First-principles data

We ran r2SCAN on hexagonal ThGaAl in P-6m2 and found that its Ga quadrupolar coupling magnitude is 2.10 MHz, its highest ν_NQR(Ga) is 1.05 MHz, its Al-site V_zz is -0.37 ×10²¹ V/m², its η of the EFG at Al is 0.00, its Al quadrupolar coupling magnitude is 1.32 MHz and its highest ν_NQR(Al) is 0.396 MHz.